First-principles data

r2SCAN+rVV10 predicts that the point defect Vac(Se) (q = 0) in monoclinic titanium triselenide (TiSe3) (P21/m) (2e site (0.61, 0.25, 0.83), under Se-rich conditions) has a change of net moment of 0.0 μB.
r2SCAN with HSE06 band edges gives a Sn3Tc gate electrode on Al2O3 (remark: a learned potential made the glass; doubtful) a hole barrier of 4.188 eV.
r2SCAN+rVV10 gives In2SbAs (I-42d) a bulk modulus of 52 GPa.
HSE06 with spin–orbit coupling predicts that Ge/ZnS0.4375Se0.5625 on a (110) Ge substrate (remark: this method failed a lab check: barrier for electrons) has an electron barrier from the first layer into the second of 0.011 eV.